Computed values

crystal & symmetry & method & result \\
\hline
FeMoO4Cl & P4/nmm & DFT (PBE) & unit-cell volume 262.2 Å³; number of formula units Z 2 \\
orthorhombic Cr$_{2}$V$_{3}$ & Fmmm & DFT (r2SCAN) & cell volume 247.4 Å³; number of atoms in the cell 20 \\
orthorhombic SnNi$_{4}$Y & Cmmm & DFT-LDA & unit cell volume 171.1 Å³; number of formula units Z 2 \\
hexagonal GaAgU & P6$_{3}$/mmc & DFT (PBEsol) & conventional cell volume (6 atoms) 112.2 Å³ \\